TM gives WTi2O6 (space group P-31m) a volume of the unit cell of 95.45 Å³ and a number of formula units Z of 1.

HSE06+D3 gives AgSbS2 (silver antimony disulfide) (space group Fdd2, no. 43) a volume of the unit cell (Z = 8) of 664.6 Å³.

Stillinger-Weber (force field) predicts that CdHgSTe (space group P3m1) has a cell volume V (4 atoms) of 116.5 Å³ and a volume per atom of 29.11 Å³.

GGA-PBEsol gives In2Ga2P3As (space group Cmm2) a volume of the unit cell of 372.5 Å³ and a number of formula units Z of 2.

SevenNet-l3i5 (machine-learned potential) predicts that IrNiCu2 (space group P4mm, no. 99) has a cell volume V (4 atoms) of 50.11 Å³ and a volume per atom of 12.53 Å³.

PET-OMAD-S (machine-learned potential) predicts that In5AlP6 (space group P-4m2, no. 115) has a conventional cell volume of 293.8 Å³ and a number of atoms in the cell of 12.

GGA-PBE predicts that VMn2Al (space group P4/mmm, no. 123) (remark: doubtful) has a volume of the conventional unit cell of 49.28 Å³ and a number of atoms in the cell of 4.

GGA-PBEsol gives CuAl7 (space group Pmmm) a cell volume (8 atoms) of 123.6 Å³.

r2SCAN meta-GGA gives K2PbBr6 (space group I4/m, no. 87) a cell volume V of 614.2 Å³ and a number of atoms in the cell of 18.

HSE03 predicts that Y6Pt3Al2Ga (space group C2) has a volume of the unit cell (Z = 2) of 559.1 Å³ and a volume per atom of 23.29 Å³.

r2SCAN meta-GGA gives BiVO4 (bismuth vanadium tetraoxide) (space group P21/c, no. 14) a cell volume V of 308.4 Å³, a number of atoms in the cell of 24 and a volume per atom of 12.85 Å³.

PET-OMAD-S (machine-learned potential) gives GaAlP2 (space group Cm, no. 8) a unit-cell volume of 487.0 Å³, a number of formula units Z of 6 and a volume per atom of 20.29 Å³.

r2SCAN+rVV10 predicts that MoS2 (moly disulfide) (space group R-3m, no. 166) has a conventional cell volume (hexagonal axes) of 160.8 Å³ and a number of atoms in the cell of 9.

r2SCAN meta-GGA gives VCr3B4 (space group Cm, no. 8) a volume of the conventional unit cell of 134.7 Å³, a number of formula units Z of 2 and a volume per atom of 8.420 Å³.

MACE-MPA-0 (machine-learned potential) gives NbVCSi (space group P4/mmm) a unit cell volume of 50.44 Å³ and a number of atoms in the cell of 4.

rev-vdW-DF2 gives PbSe (lead monoselenide) (space group Cmcm, no. 63) a cell volume of 230.2 Å³ and a number of formula units Z of 4.